Simulation summary

nowackiite (Cu6Zn3As4S12), Pr substituting for Cu, site multiplicity 9, Wyckoff letter b, coordinates 0.05, 0.17, 0.68 | HSE06 (remark: further charges may be stable; 4f levels left out) | (+2/0) charge transition level above the VBM: 0.27 eV | (+2/0) charge transition level below the CBM: 1.36 eV
Mn2Pd5Ga (space group Pbam) | r2SCAN | number of 4p electrons per gallium atom in filled states: 2.3 | band center ε_4p − EF of occupied Ga states: -3.82 eV